With r2SCAN, we obtain for Fe₅Co₅Al₆Si₄ in No. 82 (spin-orbit: if heavy) a phonon-limited resistivity at 300 K along the best direction in r2SCAN, with any correction for spin-orbit coupling of 2.43 μΩ cm, a ratio of the highest to the lowest resistivity by direction in r2SCAN, with any correction for spin-orbit coupling of 1.03, a phonon-limited resistivity at 77 K by Ziman's formula in r2SCAN, with any correction for spin-orbit coupling of 0.15 μΩ cm, a rise of the phonon-limited resistivity with temperature at 300 K in r2SCAN, with any correction for spin-orbit coupling of 0.456 % per K, a Drude lifetime of the electrons at 300 K in r2SCAN, with any correction for spin-orbit coupling of 160.5 fs and a plasma energy in r2SCAN, with any correction for spin-orbit coupling of 3.51 eV.
With r2SCAN, we obtain for YNbB₄ in No. 191 (spin-orbit: if heavy) a phonon-limited resistivity at 300 K along the best direction in r2SCAN, with any correction for spin-orbit coupling of 7.12 μΩ cm, a ratio of the highest to the lowest resistivity by direction in r2SCAN, with any correction for spin-orbit coupling of 2.10, a phonon-limited resistivity at 77 K by Ziman's formula in r2SCAN, with any correction for spin-orbit coupling of 0.47 μΩ cm, a rise of the phonon-limited resistivity with temperature at 300 K in r2SCAN, with any correction for spin-orbit coupling of 0.515 % per K, a Drude lifetime of the electrons at 300 K of 27.6 fs and a plasma energy in r2SCAN of 4.53 eV.